Calculated properties

Hg2Zn3Se2Te3 (space group R3m)
functional: PET-MAD-S 1.6 (machine-learned potential)
cell volume (hexagonal axes): 865.8 Å³
number of formula units Z: 3

ordered Mg3Ga0.5Al0.5 (space group Amm2, orthorhombic)
functional: OFR2
cell volume: 321.0 Å³
number of atoms in the cell: 16

Pb2SnO6 (space group C2/m, monoclinic)
functional: WC
cell volume: 251.3 Å³
number of atoms in the cell: 18
volume per atom: 13.96 Å³

SrSiN2 (space group Fd-3m)
functional: r²SCAN+rVV10
cell volume: 463.4 Å³
number of formula units Z: 8
volume per atom: 14.48 Å³

AlSrSi (space group P-6m2, hexagonal)
functional: r²SCAN
cell volume: 373.8 Å³
number of formula units Z: 5

scheelite LuLiF4
functional: rev-vdW-DF2
cell volume (24 atoms): 280.3 Å³

AlGaNP (space group R3m, rhombohedral)
functional: PET-MAD-S 1.6 (machine-learned potential)
cell volume (hexagonal axes, Z = 3): 185.6 Å³
volume per atom: 15.46 Å³

NaKPH (space group P3m1, trigonal)
functional: PET-OMat-S (machine-learned potential)
cell volume: 94.86 Å³
number of formula units Z: 1

Ga3Al4B3P8As2 (space group Cm, monoclinic)
functional: GGA-PBEsol
remark: doubtful: it relaxed to a cell whose proportions differ from the given one's by over 8%
cell volume: 712.0 Å³
number of atoms in the cell: 40
volume per atom: 17.80 Å³

β-InSe
functional: r²SCAN+D3(BJ)
cell volume: 237.4 Å³
number of atoms in the cell: 8

Sn2SiGeS4Se4 (space group P-1, triclinic)
functional: rev-vdW-DF2
cell volume: 276.9 Å³
number of formula units Z: 1
volume per atom: 23.07 Å³

AlPd12Sc3 (space group P4/mmm, tetragonal)
functional: r²SCAN
cell volume: 246.4 Å³
number of formula units Z: 1

VGaCa2O6 (space group P21/c, monoclinic)
functional: r²SCAN
cell volume (20 atoms): 213.4 Å³
volume per atom: 10.67 Å³

Fe3Mn (space group Pm-3m, cubic)
functional: r²SCAN
remark: doubtful
cell volume (4 atoms): 40.12 Å³

In2Ag2Au3 (space group C2/m, monoclinic)
functional: GGA-PBEsol
cell volume: 261.4 Å³
number of formula units Z: 2

Ti8ON7 (space group Fm-3m, cubic)
functional: r²SCAN
cell volume: 610.6 Å³
number of formula units Z: 4
volume per atom: 9.540 Å³

LaFI2 (space group R3m)
functional: SCAN+rVV10
cell volume (hexagonal axes): 375.8 Å³
number of atoms in the cell: 12
volume per atom: 31.31 Å³

Zn4HgSe4Te (space group Imm2, orthorhombic)
functional: PBEsol+D3
cell volume: 489.2 Å³
number of formula units Z: 2
volume per atom: 24.46 Å³

MoC (space group Cmcm, orthorhombic)
functional: GGA-PBEsol
cell volume: 86.52 Å³
number of atoms in the cell: 8

Mo4TaTiSc4C10 (space group P2/m, monoclinic)
functional: r²SCAN
cell volume (Z = 2): 439.6 Å³

Sn4AsBr5 (space group C2/m)
functional: HSE
cell volume (Z = 2): 703.7 Å³

GaInS2 (space group P-6m2, hexagonal)
functional: PET-OMAD-S+D3(BJ) (machine-learned potential)
cell volume: 179.2 Å³
number of formula units Z: 2
volume per atom: 22.40 Å³

MoSr2O5 (space group P4mm, tetragonal)
functional: r²SCAN
cell volume: 129.8 Å³
number of atoms in the cell: 8

Ga5P2As3 (space group I-4m2, tetragonal)
functional: r²SCAN+D3(BJ)
cell volume: 428.2 Å³
number of formula units Z: 2